Computed values

DFT-r2SCAN gives Cs₃Eu(AsO₄)₂ in P2₁/m, #11 a cell volume per atom of 19 A^3/atom.